Calculated properties

VBO4 (P21/c) by r2SCAN → volume of the unit cell (Z = 8) 720.0 Å³
Li4SrPb3N4 (I-42m) by PBE → cell volume (24 atoms) 422.6 Å³
K2PbF6 (P-3m1) by PBEsol → unit cell volume (9 atoms) 145.7 Å³, volume per atom 16.18 Å³
Pb4Rh2Au2CN (I4/mmm) by HSE06 → unit cell volume 416.4 Å³, number of formula units Z 2
La2Nb2C3 (P2_1/m) by r2SCAN → volume of the unit cell 260.4 Å³, number of formula units Z 2, volume per atom 18.60 Å³
VMo3Te8 (Pm) by r2SCAN+D3(BJ) → volume of the conventional unit cell (12 atoms) 298.9 Å³
Sn2Pb7Si (Cm) by LDA → cell volume 730.9 Å³, number of atoms in the cell 20, volume per atom 36.54 Å³
SnPb5Si4Ge2 (Cm) by r2SCAN → volume of the unit cell (Z = 2) 714.9 Å³
NaNO3 (Ccc2) by r2SCAN → volume of the unit cell 383.8 Å³, number of formula units Z 4, volume per atom 19.19 Å³
Ca2C3 (C2/m) by r2SCAN → unit cell volume 145.7 Å³, number of atoms in the cell 10
ZrPtZnIn (Imm2) by HSEsol → unit-cell volume (8 atoms) 139.4 Å³
YSc2In2N5 (Imm2) by LDA → volume of the conventional unit cell (20 atoms) 241.3 Å³, volume per atom 12.06 Å³
OsRuAl4 (Pmc2_1) by PET-OMat-S (machine-learned potential) → volume of the unit cell 170.3 Å³, number of formula units Z 2
Li3In3SiTe4Se4 (P-4) by r2SCAN+rVV10 → volume of the unit cell (15 atoms) 441.9 Å³, volume per atom 29.46 Å³
LaPtSi3 (Fmm2) by PBEsol → volume of the conventional unit cell (Z = 4) 359.5 Å³
CsZnSb (R3m) by LDA → unit cell volume (hexagonal axes) 319.0 Å³, number of formula units Z 3, volume per atom 35.45 Å³